DFT results

According to PET-OMat-S (machine-learned potential), rock-salt YS in Fm-3m, no. 225 (+2% uniaxial strain along [110], other dimensions held) has a total energy per atom referenced to zero strain of 3.327 meV per atom and a longitudinal stress in uniaxial tension (+) or compression (−) of 2.466 GPa.
At the PBE level, ZnSe (+2% biaxial strain in the (111) plane) shows a total energy per atom referenced to zero strain of 6.983 meV per atom and an average in-plane normal stress (+ tensile, − compressive) of 2.267 GPa.
At the SevenNet-0 (machine-learned potential) level, CsCl-type AlRu (+0.8% biaxial strain in the (001) plane) shows a total energy per atom referenced to zero strain of 1.246 meV per atom and an average in-plane normal stress (+ tensile, − compressive) of 1.741 GPa.
At the LAK level, zinc-blende AlAs in F-43m (+1.5% uniaxial strain along [001]) shows a total energy per atom referenced to zero strain of 1.450 meV per atom and a longitudinal stress in uniaxial tension (+) or compression (−) of 1.343 GPa.
At the r2SCAN level, trigonal Zn2CaSb2 in P-3m1, no. 164 (+2% biaxial strain in the (0001) plane) shows a total energy per atom referenced to zero strain of 6.785 meV per atom and an average in-plane normal stress (+ tensile, − compressive) of 2.020 GPa.
According to CHGNet 0.3.0 (machine-learned potential), niggliite (SnPt) (-2.4% biaxial strain in the (0001) plane) (remark: doubtful: it relaxed to a cell whose proportions differ from the given one's by over 8%) has a total energy per atom referenced to zero strain of 7.006 meV per atom and an average in-plane normal stress (+ tensile, − compressive) of -2.341 GPa.
According to PBE+D3(BJ), monoclinic Se2S in C2, no. 5 (-1% biaxial strain in the (001) plane) has a total energy per atom referenced to zero strain of 0.460 meV per atom and an average in-plane normal stress (+ tensile, − compressive) of -0.256 GPa.
According to LDA, orthorhombic SnHfO4 in Cmmm, no. 65 (+1% biaxial strain in the (001) plane) has a total energy per atom referenced to zero strain of 2.640 meV per atom and an average in-plane normal stress (+ tensile, − compressive) of 3.517 GPa.
According to PBE, c-BN (+3.6% uniaxial strain along [001], other dimensions held) has a total energy per atom referenced to zero strain of 17.76 meV per atom and a longitudinal stress in uniaxial tension (+) or compression (−) of 27.00 GPa.
According to PET-MAD-S 1.6 (machine-learned potential), tetragonal ZrS in P4/nmm, no. 129 (+2% biaxial strain in the (100) plane, other dimensions held) has a total energy per atom referenced to zero strain of 8.319 meV per atom and an average in-plane normal stress (+ tensile, − compressive) of 3.103 GPa.
At the r2SCAN level, GaAs (-1.5% uniaxial strain along [110]) shows a total energy per atom referenced to zero strain of 2.038 meV per atom and a longitudinal stress in uniaxial tension (+) or compression (−) of -1.865 GPa.
According to PET-OMat-S (machine-learned potential), CaF2 in Fm-3m (+1.5% biaxial strain in the (001) plane) has a total energy per atom referenced to zero strain of 3.362 meV per atom and an average in-plane normal stress (+ tensile, − compressive) of 2.498 GPa.